Q: What does DFT-PBEsol give for TaIn3 in P4/mmm?
A: The volume of the unit cell is 84.75 Å³ and the number of formula units Z is 1.

Task: estimate the r2SCAN+rVV10 result for Ag5 In4 Sc1 Se10 in I4̄2d.
Answer: volume of the unit cell (80 atoms) 2205 Å³ and volume per atom 27.56 Å³

Task: estimate the r2SCAN+U result for Ba2 Cr2 Cu1 F14 Mg1 in C2/c.
Answer: volume of the unit cell (80 atoms) 1036 Å³ and volume per atom 12.95 Å³

Q: What does DFT-PBEsol give for Mo1 Pd5 Te1 in P4/mmm?
A: The volume of the unit cell is 117.4 Å³ and the number of atoms in the cell is 7.

Q: What does PET-OMAD-S+D3(BJ) (machine-learned potential) give for Ag1 Se2 Y1 in P3m1?
A: The volume of the unit cell (4 atoms) is 97.24 Å³.

Task: estimate the DFT-PBE result for Au1 Co6 Ge4 in R3̄m.
Answer: volume of the unit cell (hexagonal axes, 33 atoms) 424.1 Å³ and volume per atom 12.85 Å³

Task: estimate the hybrid DFT (HSE06) result for ordered Sc₀.₅In₀.₅N in Pna2₁.
Answer: volume of the unit cell (16 atoms) 237.6 Å³

Q: What does PET-OMAD-S (machine-learned potential) give for Cu2 Pd1 Pt1 in P4/mmm?
A: The volume of the unit cell (Z = 1) is 52.29 Å³.

Task: estimate the r2SCAN+rVV10 result for Hg1 O8 Re2 in P3̄.
Answer: volume of the unit cell 190.1 Å³ and number of atoms in the cell 11

Task: estimate the optB88-vdW result for zirconium monosilicide (ZrSi) in Cmmm.
Answer: volume of the unit cell (Z = 2) 74.22 Å³ and volume per atom 18.55 Å³

Task: estimate the PET-OMat-S (machine-learned potential) result for O1 S1 Ta1 in Pmn2₁.
Answer: volume of the unit cell 94.57 Å³, number of formula units Z 2 and volume per atom 15.76 Å³

Task: estimate the DFT-PBE result for hexagonal ReB2 in P63/mmc.
Answer: volume of the unit cell 54.98 Å³, number of formula units Z 2 and volume per atom 9.163 Å³

Q: What does MEAM (force field) give for Fe2 Mn1 Ni2 in P4/mmm (remark: doubtful: it relaxed to a cell whose proportions differ from the given one's by over 8%)?
A: The volume of the unit cell (10 atoms) is 116.6 Å³ and the volume per atom is 11.66 Å³.

Task: estimate the Stillinger-Weber (force field) result for Hg2 S3 Se1 Zn2 in R3m.
Answer: volume of the unit cell (hexagonal axes) 558.1 Å³, number of formula units Z 3 and volume per atom 23.25 Å³

Task: estimate the PET-OMAD-S (machine-learned potential) result for ordered Cs₂PtSTe₀.₅Se₀.₅ in Cm.
Answer: volume of the unit cell 620.2 Å³, number of atoms in the cell 20 and volume per atom 31.01 Å³

Q: What does DFT (r2SCAN) give for B2 Co2 Th1 in I4/mmm?
A: The volume of the unit cell (10 atoms) is 125.9 Å³.

Task: estimate the DFT-PBEsol result for Ca1 Cl6 Rb1 Sb1 in P312.
Answer: volume of the unit cell 300.9 Å³ and number of atoms in the cell 9

Task: estimate the PET-OMat-S (machine-learned potential) result for BeHgZn2S4 in I-42m.
Answer: volume of the unit cell 318.5 Å³ and number of formula units Z 2

Task: estimate the hybrid DFT (HSE06) result for Co2 La6 Pt1 in P3̄1m.
Answer: volume of the unit cell 302.5 Å³ and number of formula units Z 1

Task: estimate the DFT (r2SCAN) result for Ge1 Ti1 Y1 in P4/nmm.
Answer: volume of the unit cell (Z = 2) 126.0 Å³

Task: estimate the CHGNet 0.3.0 (machine-learned potential) result for YNi2B2C in I4/mmm.
Answer: volume of the unit cell (12 atoms) 130.4 Å³

Task: estimate the SevenNet-0 (machine-learned potential) result for Ag7 Cu1 Ge1 in Imm2.
Answer: volume of the unit cell (Z = 2) 312.8 Å³ and volume per atom 17.38 Å³

Task: estimate the r2SCAN+rVV10 result for Ba5 Hf4 O14 Pd1 in P4/m.
Answer: volume of the unit cell 353.8 Å³ and number of atoms in the cell 24

Task: estimate the PET-MAD-S 1.6 (machine-learned potential) result for Al1 C1 Ta1 Ti1 in R3m.
Answer: volume of the unit cell (hexagonal axes, Z = 3) 168.4 Å³

Q: What does r2SCAN+rVV10 give for Bi1 Cl6 Mg1 Na1 in P3̄1c?
A: The volume of the unit cell is 461.5 Å³ and the number of formula units Z is 2.

Q: What does DFT (r2SCAN) give for B1 Ir1 S3 in R3̄?
A: The volume of the unit cell (hexagonal axes, Z = 6) is 499.5 Å³.

Task: estimate the MACE-MPA-0 (machine-learned potential) result for indium monoarsenide (InAs) in Cmcm (remark: doubtful).
Answer: volume of the unit cell (24 atoms) 589.0 Å³ and volume per atom 24.54 Å³

Q: What does SevenNet-l3i5 (machine-learned potential) give for ZnAl2O4 spinel in Fd-3m?
A: The volume of the unit cell is 546.8 Å³ and the number of atoms in the cell is 56.

Q: What does PET-OMat-S (machine-learned potential) give for Hf1 N6 Ti4 Zr1 in C2/m?
A: The volume of the unit cell (24 atoms) is 251.5 Å³.

Q: What does r2SCAN+rVV10 give for I8 Po1 Pt1 in C2?
A: The volume of the unit cell is 782.2 Å³ and the number of formula units Z is 2.

Task: estimate the DFT (r2SCAN) result for B1 lanthanum monosulphide.
Answer: volume of the unit cell 204.2 Å³ and number of formula units Z 4

Task: estimate the PET-MAD-S 1.6+D3(BJ) (machine-learned potential) result for In4 S1 Se3 in P3m1.
Answer: volume of the unit cell 229.0 Å³ and number of formula units Z 1